* Nd4Cu2O7 (space group C2/m), valence-band holes: r2SCAN + spin-orbit coupling peak thermoelectric power factor per relaxation time at 300 K 9.4 ×10¹⁰ W/(m K² s), peak thermoelectric power factor per relaxation time at 600 K 15 ×10¹⁰ W/(m K² s), peak thermoelectric power factor per relaxation time at 900 K 21 ×10¹⁰ W/(m K² s)
* Ni2PdBi4 (space group C2/m): r²SCAN bandwidth of hyperbolic dispersion 0.00 eV, ⟨ε2^inter⟩ (800–2500 nm) 52
* Pd2Cu3Au (space group P4/mmm): r²SCAN (remark: elastically unstable) second-order elastic constant C11 171 GPa, second-order elastic constant C12 174 GPa, second-order elastic constant C13 157 GPa, second-order elastic constant C33 204 GPa, second-order elastic constant C44 94.4 GPa, second-order elastic constant C66 102 GPa
* Ni2V4O9 (space group Cc): r2SCAN+U magnetic moment 0.13 Bohr magnetons per atom
* PbCrAsO6 (space group P312): r2SCAN+U average Bader charge of Pb 1.61 e, average Bader charge of Cr 2.17 e, average Bader charge of As 2.86 e, average Bader charge of O -1.11 e
* TlBiCoCl6 (space group P312): r2SCAN+U+rVV10 μ0M 0.13 T
* LiFeHP2O7 (space group P-1): HSE06 calculated minimum direct energy gap 4.31 eV
* B11 TiAg (space group P4/nmm), (101) surface, 13.5 Å film: LDA (remark: doubtful) DOS near EF (about ±0.2 eV) 0.830 states/eV per atom